DFT results

Q: What does r²SCAN give for rhombohedral Y3Ni8Al (R3m)?
A: The E_form is -0.4 eV per atom.